Calculated properties

Hf2FePd (space group P4/mmm)
functional: r2SCAN
T_MFA: 644 K
paramagnetic Curie–Weiss temperature: 476 K
bandwidth of the spin-wave dispersion: 295 meV

BaRh6Ga12 intermetallic (space group R-3m)
functional: r2SCAN
intraband plasma frequency: 3.27 eV
RMS Fermi velocity: 5.03 ×10⁵ m/s
λ × ρ0: 25.5 ×10⁻¹⁶ Ω m²
minimum plasma frequency: 2.98 eV
largest principal plasma frequency: 3.40 eV
ρ × λ (best axis): 24.0 ×10⁻¹⁶ Ω m²

CaNi2O4 (space group Pbcm)
functional: r2SCAN+U
ratio of bulk modulus to shear modulus: 1.75
longitudinal wave velocity: 7.05 km s⁻¹
transverse speed of sound: 4.01 km s⁻¹
Debye velocity: 4.46 km s⁻¹
Debye temperature: 615 K
minimum phonon thermal conductivity: 1.8 W/m-K

magnesium hafnium ruthenium boride (MgHf2Ru5B2) (space group P4/mbm)
functional: r2SCAN
average interband ε₂ between 800 and 2500 nm: 38